Simulation summary

When VBr$_3$ (space group P6$_3$/mcm, #193) is calculated with r²SCAN+rVV10, the maximum local magnetic moment is 1.82 μB, the μ_0M_s is 0.00 T and the energy advantage of parallel spin alignment over the best alternative arrangement is -17 meV per magnetic atom.
When ZrMoPd$_6$ (space group P4/mmm, #123) is calculated with r²SCAN, the maximum local magnetic moment is 0.97 μB, the μ_0M_s is 0.00 T, the absolute spin polarisation at the Fermi level is 0.0 % and the energy advantage of parallel spin alignment over the best alternative arrangement is -15 meV per magnetic atom.